Within r2SCAN+U, Fe5 Li2 O16 P4 (space group P-1) is found to have an E_form of -2.2 eV atom⁻¹.

Ag1 Cr2 Na2 O8 (space group P-1) was studied in r2SCAN+U, where its E_form equals -1.6 eV atom⁻¹.

Br1 Hf1 I5 K2 (space group I4mm) was studied in PET-MAD-S 1.6 (machine-learned potential), where its E_form equals -1.6 eV atom⁻¹.

Na4PbF6 (space group Cmcm) was studied in r²SCAN, where its E_form equals -2.8 eV atom⁻¹.